Calculated properties

formula; space group; theory; vibrational entropy S_vib at T = 50 K [J/(mol K)]; vibrational entropy S_vib at T = 100 K [J/(mol K)]; vibrational entropy S_vib at T = 200 K [J/(mol K)]; vibrational entropy S_vib at T = 298 K [J/(mol K)]; vibrational entropy S_vib at T = 600 K [J/(mol K)]; vibrational entropy S_vib at T = 1000 K [J/(mol K)]
K3CuS2; R-3c; r2SCAN+rVV10; 32.4; 91.2; 175.2; 230.4; 331.8; 407.4
calcium copper oxychloride (Ca2CuO2Cl2); #139; r²SCAN; 12.6; 53.9; 133.0; 191.1; 304.5; 392.0
Ru₂AlSr₆O₁₂; #12; r²SCAN; 29; 122; 317; 477; 804; 1063
zinc-blende beryllium selenide (BeSe); #216; r²SCAN; 2.8; 11.2; 28.4; 42.8; 73.4; 97.8